DFT results

Task: estimate the r²SCAN+U result for kagome-staircase nickel orthovanadate (at 600 K).
Answer: median MFP of heat-carrying phonons 31 nm, median group velocity vg of the heat carriers 3.6 km/s and κ-weighted median phonon relaxation time 8.8 ps

Q: What does DFT-PBEsol give for TiWSi₂O₈ (Imm2, No. 44) (remark: doubtful)?
A: The atomic volume is 9.3 Å³ per atom.

Task: estimate the r²SCAN+rVV10 result for C12H6F2N2O4Zn (Fdd2).
Answer: Vzz(Zn) -4.14 ×10²¹ V/m², EFG asymmetry parameter η at the Zn site 0.95, size of the Zn NMR quadrupolar coupling CQ 12.2 MHz, highest pure quadrupole resonance frequency of zinc 3.25 MHz, Vzz(N) -6.98 ×10²¹ V/m² and EFG asymmetry parameter η at the N site 0.16

Task: estimate the DFT (r2SCAN) result for amorphous Co₉₁Nb₇Zr₂ (at.%) (remark: a learned potential made the glass).
Answer: harmonic vibrational heat capacity per unit mass at 100 K 0.227 J/(g K), harmonic vibrational heat capacity per unit mass at 150 K 0.303 J/(g K), harmonic vibrational heat capacity per unit mass at 200 K 0.341 J/(g K), harmonic vibrational heat capacity per unit mass at 250 K 0.361 J/(g K), harmonic vibrational heat capacity per unit mass at room temperature 0.373 J/(g K) and harmonic vibrational heat capacity per unit mass at 400 K 0.385 J/(g K)

Q: What does DFT (r2SCAN) give for a W(Al) center in zinc-blende aluminum phosphide (1 in 27) (remark: doubtful)?
A: The substitution energy is 3.84 eV.

Task: estimate the r²SCAN+rVV10 result for cubic AuZn(110) deposited on monoclinic Cu₂SnS₃(010) (remark: this method failed a lab check: work of separation).
Answer: W_sep 1.27 J m-2

Q: What does r²SCAN+U give for K₂MnIn₂O₆ (C2/m, No. 12)?
A: The n(In 5p) per atom summed over filled states is 0.7, the mean energy of the filled indium 5p states measured from the valence band edge is -2.79 eV, the n(O 2p) per atom summed over filled states is 5.0 and the mean energy of the filled oxygen 2p states measured from the valence band edge is -1.86 eV.

Task: estimate the DFT-PBEsol result for tetragonal rutile vanadium dioxide(101) surface (4.8 Å film).
Answer: electronic DOS in a window of about ±0.2 eV centered on the Fermi energy 0.235 states/eV per atom, degree of spin polarisation around EF 98.13 % and largest atomic spin magnetic moment 0.822 μ_B